Calculated properties

* B1 VC: revPBE volume of the conventional unit cell (Z = 4) 72.96 Å³